Simulation summary

## cubic pyrochlore Cd2Nb2O7
r2SCAN shifted to the HSE06 gap results
refractive index at long wavelengths: 2.28
electronic permittivity: 5.21
refractive index at 589 nm: 2.37
Abbe number: 19
onset of direct absorption at 1 per μm: 4.08 eV
calculated onset above band gap: 0.52 eV

## CaAg4In2Ga (space group No. 166)
r²SCAN results
mean Bader basin volume (Ca): 14.6 Å³
mean Bader basin volume (Ag): 22.4 Å³
mean Bader basin volume (In): 23.5 Å³
mean Bader basin volume (Ga): 16.4 Å³

## monoclinic Ga2O3, Be_Ga–Zn_Ga pair
r²SCAN results
remark: the host may rearrange around Be_Ga–Zn_Ga(+1)
binding energy (positive if they attract) (Be_Ga(0) + Zn_Ga(+1) → Be_Ga–Zn_Ga(+1)): 0.25 eV

## Y6BiP3S2 (space group No. 12)
r²SCAN results
formation energy: -1.88 eV/atom

## La4GeSiN (space group No. 63)
r²SCAN results
field gradient Vzz (Ge): -5.42 ×10²¹ V/m²
field gradient's asymmetry (Ge): 0.27
quadrupole coupling size (Ge): 25.7 MHz
highest NQR line (Ge): 4.26 MHz
field gradient Vzz (Si): -2.56 ×10²¹ V/m²
field gradient's asymmetry (Si): 0.26

## LaTe2 (space group No. 28), inner-shell 3d electrons of La atoms, reference: fcc lanthanum, in space group 225
r²SCAN results
initial state part of the shift: 0.45 eV

## cubic ZrO2 (space group Fm-3m)
DFT-LDA results
lattice constant a: 5.026 Å
expt.: a = 5.07 Å (fluorite)

## rock-salt CsF, structure relaxed with r2SCAN+D4
r²SCAN results
electronic permittivity: 2.28
expt.: electronic permittivity 2.2

## Sc2SnTe (space group R-3m)
r²SCAN results
density: 5.41 g/cm³
energy above competing phases: 38 meV/atom
cohesive energy: 4.39 eV/atom
states at Fermi level: 0.19 per eV per atom

## NbV4Cr5 (space group No. 123)
r²SCAN results
resistivity times mean free path along worst axis: 28.2 ×10⁻¹⁶ Ω m²

## C16H26Cl2N2O16 (space group No. 2)
r2SCAN+rVV10 results
bulk modulus: 21 GPa

## MgIr2Si (space group No. 63)
r²SCAN results
interband ε2 (0.5 eV): 59
interband ε2 (0.75 eV): 35
interband ε2 (1 eV): 19
interband ε2 (1.25 eV): 13
interband ε2 (1.5 eV): 11
interband ε2 (2 eV): 11

## thenardite-type Ag2SO4
r2SCAN with spin–orbit coupling results
undoped Seebeck coefficient (a, 900 K): -590 μV/K
undoped Seebeck coefficient (b, 900 K): -785 μV/K
undoped Seebeck coefficient (c, 900 K): -713 μV/K

## Bi2Pd3RhO8 (space group No. 2)
r²SCAN results
states at the Fermi level per eV per atom of its element (Bi 6s): 0.056
states at the Fermi level per eV per atom of its element (Bi 6p): 0.067
states at the Fermi level per eV per atom of its element (Pd 4d): 0.33
states at the Fermi level per eV per atom of its element (Rh 4d): 1.04
states at the Fermi level per eV per atom of its element (O 2p): 0.16

## CrPSe2S2 (space group No. 12), for T = 300 K
r2SCAN+rVV10 results
median free path (heat carriers): 82 nm
median speed (heat carriers): 2.5 km/s
median lifetime (heat carriers): 32 ps

## Fe3Sb4O6F6 (space group No. 160)
r2SCAN+U results
volume: 15.0 Å³/atom

## CoPt2Ni (space group No. 25), neutral point defect V_Pt (next to 4 Co, 2 Ni and 6 Pt), supercell size: 32 atoms, reference: pure elements
r²SCAN results
formation energy: 1.70 eV

## diamond cubic Si (space group No. 227)
r2SCAN shifted to the HSE06 gap results
refractive index at long wavelengths: 3.26
electronic permittivity: 10.7
refractive index at 589 nm: 3.62
onset of direct absorption at 1 per μm: 3.31 eV
calculated onset above band gap: 2.17 eV
onset of direct absorption at 10 per μm: 3.41 eV
expt.: refractive index 3.42 (mid-infrared), electronic permittivity 11.7 (cubic)

## LaIrP2 (space group No. 166)
r²SCAN results
reflectance (450 nm): 46 %
reflectance (550 nm): 45 %
reflectance (633 nm): 48 %
reflectance (650 nm): 49 %

## SrPuGe (space group P4/nmm)
r²SCAN results
reflectance (450 nm): 45 %
reflectance (550 nm): 42 %
reflectance (633 nm): 36 %
reflectance (650 nm): 35 %

## pyrochlore Cd2Ru2O7
r²SCAN results
electron density of states mass: 3.0 m_e
effective density of conduction states at 300 K: 1.3e+20 per cm³
distance to the next conduction band of its spin: 0.00 eV
hole mass: 3.1 m_e
hole density of states mass: 3.5 m_e
effective density of valence states at 300 K: 1.6e+20 per cm³

## Y2RhCuAl4 (space group Amm2)
r²SCAN results
width of hyperbolic range: 0.00 eV
mean interband ε2 from 800 to 2500 nm: 30

## Ni6PtCu5 (space group No. 71)
r²SCAN results
nearest neighbours (Ni–Cu): 2.46 Å
nearest neighbours (Cu–Cu): 2.48 Å
nearest neighbours (Ni–Pt): 2.54 Å

## ZnIn2CrF6 (space group No. 139)
HSE results
calculated band gap: 2.60 eV